* TlPCl3 [P-1]: r2SCAN+rVV10 calculated Eg 1.46 eV
* BrN₃Pb [Pnma, no. 62]: HSE06 calculated Eg 3.74 eV
* Cs3K2UO6 [C2/m]: HSE06 calculated Eg 0.62 eV
* MgO₈Zn₇ [Cm, no. 8], -0.8% biaxial strain in the (100) plane: HSE06@PBE calculated Eg 2.85 eV
* XeF₄ (xenon(IV) fluoride) [P2₁/c, no. 14]: HSE06 calculated Eg 4.91 eV
* La5P4Se [Immm]: r2SCAN+rVV10 calculated Eg 0.00 eV
* AuTa₂ [C2/m, no. 12], on the lattice of V2Au: HISS calculated Eg 0.00 eV
* Cl₄CoCsK [P2₁/m, no. 11]: HSE06 calculated Eg 4.66 eV